Calculated properties

Compound, Space group, Method, Remark, Result
Cd2Al2S5, P-3m1, DFT-r2SCAN, -, net moment per formula unit 0.00 μB
EuZnCuGa2, I2_12_12_1, HISS, another spin order may be lower, total spin moment per formula unit 7.17 μB
lead metatantalate, C2/c, DFT-PBE, -, net magnetic moment 0.00 μB per formula unit
Cr2GeO4F2, Pnma, r2SCAN+U, -, net magnetic moment 0.00 μB per formula unit
AgSCN, C2/c, DFT-r2SCAN, -, total spin moment 0.00 μB per formula unit
Sr2CoZnO2Se2, P3m1, BLYP, not the ground state, total spin moment 3.00 μB/formula unit
HfTaAl6, P4/mmm, DFT-r2SCAN, -, total magnetic moment 0.00 μB per formula unit
Co2Pd2Mn, R3m, DFT-PBEsol, another spin order may be lower, net moment per formula unit 7.53 μB
pyrochlore-type PbTcO3, -, DFT-r2SCAN, the magnetic order is undecided, total spin moment 2.51 μB per formula unit
ZrSe2S, P2_1/m, r2SCAN+rVV10, -, net magnetisation 0.00 μB per formula unit
Al2SeO6, Pnnm, DFT-r2SCAN, -, magnetic moment 0.00 μB/formula unit
Co7Ni, I4/mmm, DFT-r2SCAN, another spin order may be lower, total magnetic moment 13.98 μB per formula unit
tungstic oxide, I4mm, r2SCAN+rVV10, -, net magnetisation 0.00 μB per formula unit
ZnGaCN3, Cc, r2SCAN+rVV10, -, net moment per formula unit 0.00 μB
CaPtP, Pmc2_1, r2SCAN+rVV10, -, net moment 0.00 μB/formula unit
Cu2MnSiSe4, Fmm2, DFT-PBEsol, -, total spin moment 0.00 μB per formula unit
MgReCN, P6_3mc, r2SCAN+rVV10, -, total magnetic moment per formula unit 0.00 μ_B
Sr3TiV2O9, P-3m1, DFT-r2SCAN, the magnetic order is undecided, total magnetic moment per formula unit 0.00 μ_B
MgMn2HgSTe3, Pm, DFT-PBEsol, not the ground state, total magnetic moment per formula unit 9.88 μ_B
pyrite-type manganese diselenide, Pa-3, r2SCANh, in its own antiferromagnetic order, magnetic moment 0.00 μB/formula unit
CdS2O6, R-3, DFT-r2SCAN, -, total magnetic moment per formula unit 0.00 μB
Dy6Ga3Sn7, P-6, DFT-r2SCAN, 4f moments left out, magnetic moment 0.00 μB per formula unit
aluminium telluride, P3_1, DFT-HSE06, -, net magnetic moment 0.00 μB/formula unit
Rb2AgTaSe4, Fddd, r2SCAN+rVV10, -, magnetic moment 0.00 μB per formula unit